Computed values

formula	method	remark	result
BaPdS2 (110) (Cmcm) grown on indium nitride (11-20) (P63mc)	r2SCAN+rVV10	-	work per unit area to separate the interface into two free surfaces 0.88 J m-2; minimum interfacial distance 2.63 Å; interfacial dipole -1.57 eV
barium germanate (001) (P212121) grown on strontium oxide (100) (Fm-3m)	r2SCAN+rVV10	-	work per unit area to separate the interface into two free surfaces 0.58 J m-2; minimum interfacial distance 2.57 Å; interfacial dipole -0.11 eV
hafnium diboride (11-20) (P6/mmm) grown on CaZnF4 (001) (I41/a)	r2SCAN+rVV10	this method failed a lab check: work of separation	work per unit area to separate the interface into two free surfaces 1.35 J m-2
lanthanum fluoride selenide (0001) (P63/mmc) grown on beryllium selenide (111)A (F-43m)	r2SCAN+rVV10	-	work per unit area to separate the interface into two free surfaces 1.34 J m-2; minimum interfacial distance 2.23 Å; interfacial dipole -0.165 eV
indium (110) (I4/mmm) grown on titanium monosilicide (110) (Pnma), fit 3	r2SCAN+rVV10	-	work per unit area to separate the interface into two free surfaces 1.68 J m-2; minimum interfacial distance 2.76 Å; contact potential across the interface -0.257 eV
chrome carbide (001) (Pnma) grown on scandium aluminate (001) (Pnma)	r2SCAN+rVV10	this method failed a lab check: work of separation	work per unit area to separate the interface into two free surfaces 2.17 J m-2
P6/mmm NbB2(10-11) on P63mc InN(10-10)	r2SCAN+rVV10	this method failed a lab check: work of separation	work per unit area to separate the interface into two free surfaces 2.36 J m-2
CaMg2As2 (0001) (P-3m1) grown on manganese titanate (0001) (R-3)	r2SCAN+rVV10	-	work per unit area to separate the interface into two free surfaces 1.36 J m-2; minimum interfacial distance 2.00 Å; interfacial dipole 0.97 eV
dicesium trisulfide (110) (Cmc21) grown on lanthanum oxysulfide (0001) (P-3m1)	r2SCAN+rVV10	-	work per unit area to separate the interface into two free surfaces 0.376 J m-2; minimum interfacial distance 2.65 Å; interfacial dipole -0.751 eV
sodium (110) (Im-3m) grown on dysprosium (10-11) (P63/mmc)	r2SCAN+rVV10	-	work per unit area to separate the interface into two free surfaces 1.01 J m-2; minimum interfacial distance 3.49 Å; contact potential across the interface -0.365 eV
Ba2ZnSb2 (011) (Ibam) grown on indium monoselenide (0001) (P-6m2), fit 2	r2SCAN+rVV10	-	work per unit area to separate the interface into two free surfaces 0.319 J m-2; minimum interfacial distance 3.28 Å; interfacial dipole -0.751 eV
rubidium chloride (100) (Fm-3m) grown on molybdenum diselenide (0001) (P63/mmc)	r2SCAN+rVV10	-	work per unit area to separate the interface into two free surfaces 0.218 J m-2; minimum interfacial distance 3.52 Å; interfacial dipole -0.309 eV